First-principles data

| compound | symmetry | system | theory | remark | electronic heat capacity coefficient γ [mJ/(mol K²)] | experiment |
|---|---|---|---|---|---|---|
| tetragonal TiCo₂Pt | P4/mmm, no. 123 | (001) biaxial strain, ε = -1.5% | PBEsol+DMFT | - | 16.624 | - |
| tetragonal Nb₂Pt₃ | I4/mmm, no. 139 | - | PBEsol+DMFT | - | 7.190 | - |
| trigonal Ta₄W₂Ru₃ | P3̄m1, no. 164 | - | PBEsol+DMFT | - | 27.585 | - |
| rhombohedral BaNiSn₂ | R3̄m, no. 166 | in the unit cell of BaPdSn₂ | PBEsol+DMFT | - | 4.580 | - |
| monoclinic Ti₄PbSiN₂ | P2/m, no. 10 | - | PBEsol+DMFT | - | 14.816 | - |
| Sr3Cr2C8 | R-3m | - | PBEsol+DMFT | - | 34.18 | - |
| orthorhombic Fe₂WMoS₈ | Imm2, no. 44 | - | PBEsol+DMFT | - | 47.99 | - |
| tetragonal GdNi₄As₂ | P4₂/mnm, no. 136 | - | PBEsol+DMFT | - | 14.952 | - |
| orthorhombic ScNiGa | Imma, no. 74 | - | PBEsol+DMFT | - | 4.614 | - |
| monoclinic Fe₆Al₂PN | C2/m, no. 12 | - | PBEsol+DMFT | - | 188.6 | - |
| monoclinic TiAsS₄ | P2/m, no. 10 | - | PBEsol+DMFT | - | 5.352 | - |
| Ta2Co | I4/mcm | +2% biaxial strain in the (110) plane | PBEsol+DMFT | - | 6.684 | - |
| cubic Ru₃Si | Fm3̄m, no. 225 | - | PBEsol+DMFT | - | 30.872 | - |
| tetragonal La₃MnSb | P4mm, no. 99 | - | PBEsol+DMFT | - | 11.655 | - |
| monoclinic NbWGe₂Si₂ | C2/m, no. 12 | - | PBEsol+DMFT | - | 3.918 | - |
| FeSi | Pm-3m | - | PBEsol+DMFT | - | 1.942 | FeSi (cubic, P213): Sommerfeld coefficient = 5.1 mJ/(mol K²) (linear term below 0.1 K, from defect-induced carriers) |
| T′-La₂CuO₄ | I4/mmm, no. 139 | (001) biaxial strain, ε = +2% | PBEsol+DMFT | doubtful: the run may have ended in a false, metastable or unconverged electronic or spin state | 4.046 | - |
| cubic VRhSb | F4̄3m, no. 216 | (110) face, slab thickness = 6.4 Å | PBEsol+DMFT | - | 36.69 | - |
| Mg2MnN3 | P-1 | -2% uniaxial strain along [001] | PBEsol+DMFT | - | 15.576 | - |
| tetragonal ZrAlNi₆ | P4/mmm, no. 123 | in the unit cell of ZrCoNi₆ | PBEsol+DMFT | - | 18.120 | - |
| tetragonal VWGeSi₃ | P4mm, no. 99 | - | PBEsol+DMFT | - | 5.046 | - |
| cubic IrCoZnGa | F4̄3m, no. 216 | - | PBEsol+DMFT | - | 4.572 | - |
| hexagonal NbC | P6̄m2, no. 187 | [0001] axis strained uniaxially by -1.6% | PBEsol+DMFT | - | 4.404 | unstrained NbC (Fm-3m): Sommerfeld coefficient = 2.6 mJ/(mol K²) (low-temperature specific heat) |
| orthorhombic VB | Pnma, no. 62 | - | PBEsol+DMFT | - | 1.544 | - |
| orthorhombic Fe₂CoPtB₂ | Fmm2, no. 42 | - | PBEsol+DMFT | - | 80.94 | - |
| tetragonal Ba₂CoAuN | P4/mmm, no. 123 | - | PBEsol+DMFT | - | 27.665 | - |
| orthorhombic TaNbAu₂ | Cmm2, no. 35 | - | PBEsol+DMFT | - | 7.252 | - |
| B2 RuSi | - | - | PBEsol+DMFT | - | 0.470 | - |
| TaW4MoN6 | P3m1 | - | PBEsol+DMFT | - | 19.27 | - |
| tetragonal Ti₅Co₄Al | P4/mmm, no. 123 | (110) biaxial strain, ε = -2% | PBEsol+DMFT | - | 49.67 | - |
| rhombohedral RuCo₃Cu | R3m, no. 160 | (112̄0) face, slab thickness = 5.1 Å | PBEsol+DMFT | - | 93.15 | - |
| PdNi2In | P4/mmm | +1% biaxial strain in the (001) plane | PBEsol+DMFT | - | 28.840 | - |